Computed values

## Sn2PtNi (P-3m1)
DFT (PBEsol) results
unit cell volume (4 atoms): 73.45 Å³

## Au10SbAs (R32)
PET-OMAD-S (machine-learned potential) results
volume of the conventional unit cell (hexagonal axes): 634.5 Å³
number of atoms in the cell: 36
volume per atom: 17.62 Å³

## Fe2BaO3S (P-31m)
DFT (PBE) results
unit cell volume (Z = 2): 246.7 Å³
volume per atom: 17.62 Å³

## AlSc2GaN4 (Cm)
DFT (r2SCAN) results
unit cell volume: 163.0 Å³
number of formula units Z: 2
volume per atom: 10.19 Å³